DFT results

At the PBEsol level, tetragonal Pr2ZnSi (P4/mmm) shows an atomic volume of 22.1 Å^3/atom.
At the PBEsol level, tetragonal Sc2HfZrN4 (P4/mmm) (superlattice with 1/1 periodicity) shows an atomic volume of 11.3 Å^3/atom.
At the r2SCAN+D3(BJ)-ATM level, monoclinic Y3Bi5O4 (C2) shows an atomic volume of 24.2 Å^3/atom.
According to r2SCAN, hexagonal SrPdAs (P63/mmc) has an atomic volume of 23.8 Å^3/atom.
According to r2SCAN+rVV10, orthorhombic CsCuCm2S4 (Cmcm) has an atomic volume of 24.9 Å^3/atom.
At the mBEEF level, SrY2F8 (P4/mmm) shows an atomic volume of 15.7 Å^3/atom.
At the r2SCAN+rVV10 level, trigonal LaMg2Bi2 (P-3m1) shows an atomic volume of 30.5 Å^3/atom.
At the r2SCAN level, orthorhombic Mn2FeZn (Pmm2) shows an atomic volume of 13.3 Å^3/atom.
According to r2SCAN, monoclinic ScB3O6 (C2) has an atomic volume of 11.5 Å^3/atom.
According to r2SCAN+U+rVV10, triclinic KCu2PdBr8 (P-1) has an atomic volume of 29.1 Å^3/atom.
At the SevenNet-0 (machine-learned potential) level, hexagonal HfZr5O6 (P-62m) shows an atomic volume of 12.7 Å^3/atom.
According to r2SCAN+rVV10, monoclinic Mg4ZnS5 (P2/m) has an atomic volume of 17.9 Å^3/atom.
According to r2SCAN, tetragonal Ti2RuZn (P4/mmm) has an atomic volume of 14.8 Å^3/atom.
At the r2SCAN+rVV10 level, orthorhombic LaBiZnO4 (Pnma) (NSP calculation) shows an atomic volume of 16.1 Å^3/atom.
At the r2SCAN level, orthorhombic Sc5Ni4Ge6 (Immm) shows an atomic volume of 16.1 Å^3/atom.
According to r2SCAN+rVV10, a random alloy of PtSe0.743S1.257 (P-3m1) has an atomic volume of 19.8 Å^3/atom.